DFT results

Within r2SCAN+rVV10, P63/mmc Ti2GaN(0001) on F-43m ZnSe(111)A (remark: this method failed a lab check: work of separation) is found to have a W_sep of 2.40 J/m^2.
cubic Cs2SnCl6(110) covered by cubic Cs2PbCl6(110), lattice match 2 was studied in r2SCAN+rVV10 with HSE06 band edges, where its valence band offset (Cs2PbCl6 relative to Cs2SnCl6) equals -0.0726 eV and its conduction band offset (Cs2PbCl6 relative to Cs2SnCl6) equals -1.57 eV.